DFT results

Calculations on CdLiPS4 (I-4) (on the lattice of LiCdPSe4) with r²SCAN yield a static dielectric constant of 8.6.

Calculations on IrNiFe2 (I4/mmm) with r²SCAN yield a Fe spin moment magnitude (with SOC) of 3.12 Bohr magnetons.

Calculations on ZnBa2Se2F2 (P-4m2) with r²SCAN yield a vibrational frequency with the highest IR intensity of 205 cm-1, an absolute infrared intensity of the most intense band of 517 km/mol, a total integrated IR intensity of 1839 km/mol and a highest LO frequency of the IR-active modes of 355 cm-1.

With r²SCAN, we obtain for InPd5Te (P4/mmm) a N(EF) with SOC of 0.41 per eV per atom.